Calculated properties

Calculations on tetragonal Hg₂Cd₂MgTe₅ (No. 119) (uniaxial [001] strain of +2%, laterally clamped) with HSE06 yield a calculated Eg (direct) of 0.922 eV, an energy difference ΔE with respect to the unstrained lattice of 2.098 meV per atom and a uniaxial tensile stress (negative in compression) of 1.001 GPa. Calculations on tetragonal Sn₂In₂Sr (No. 139) with r²SCAN yield a Sr 4d PDOS at EF (states/eV/Sr atom) of 0.20, an In 5s PDOS at EF (states/eV/In atom) of 0.051, an In 5p PDOS at EF (states/eV/In atom) of 0.24, a Sn 5s PDOS at EF (states/eV/Sn atom) of 0.068 and a Sn 5p PDOS at EF (states/eV/Sn atom) of 0.41. With r²SCAN, we obtain for half-Heusler TiFeTe a highest LO frequency of the IR-active modes of 363 1/cm. With r²SCAN, we obtain for amorphous CaAl alloy (atomic ratio Ca:Al = 80:20) (remark: a learned potential made the glass) a harmonic heat capacity at 500 K of 0.657 J/(g K) and a harmonic heat capacity at 600 K of 0.659 J/(g K). Calculations on tetragonal Zn₄CdSSe₄ (No. 119) with PBEsol yield a bulk elastic modulus of 65 GPa. With BEEF-vdW, we obtain for cubic RhV₇ (No. 229) a bulk elastic modulus of 198 GPa. Calculations on monoclinic Ba₂SrB₂O₆ (No. 12) with r²SCAN yield a maximum phonon frequency of 1328 1/cm, a maximum longitudinal phonon frequency at the Gamma point of 1328 1/cm, a phonon band center of 428 1/cm, a Debye temperature from the mean phonon frequency of 821 K, a largest phonon DOS gap of 260 1/cm and a zero-point vibrational energy of 79.6 meV per atom. With r²SCAN, we obtain for tetragonal IrRh₂Ni₅ (No. 139) a μ_Rh of 0.79 μB and a μ_Ir of 0.64 μB.